Crystal & Space group & Theory & Magnetic moment [μB/atom] \\
\hline
1T-hafnium ditelluride & - & r2SCAN+D4 & 0.00 \\
VCrO3 & No. 148 & r2SCAN+rVV10 & 0.00 \\
Rh4Sc3Ge4 & No. 71 & r2SCAN & 0.00 \\
BaBr2F & No. 12 & r2SCAN+rVV10 & 0.00 \\
TaTlF6 & No. 148 & HSE06 & 0.00 \\
InRuSc2 & No. 123 & r2SCAN & 0.00 \\
PtPdLiAs & No. 129 & r2SCAN & 0.00 \\
vanadium mononitride & No. 194 & r2SCAN & 0.00 \\